DFT results

MnCo3Sb12 (space group R-3) was studied in r2SCAN meta-GGA, where its net magnetic moment μ equals 0.13 μB/atom.